First-principles data

With r²SCAN+rVV10, we obtain for Zn(0001) [P6₃/mmc] grown on FeSe₂(010) [Pnnm], lattice match 2 a shortest distance across of 2.49 Å and an interface dipole of -0.607 eV. Calculations on P63/mmc Zn(0001) on P41212 SiO2(101) with r²SCAN+rVV10 yield a shortest distance across of 2.01 Å and an interface dipole of -2.71 eV.